[r²SCAN+rVV10] CuRh2Se4 in Fd-3m: unscreened plasma frequency along a = 1.93 eV, Drude plasma frequency for E ∥ b = 1.93 eV, ħω_p,c = 1.93 eV, largest principal plasma frequency = 1.93 eV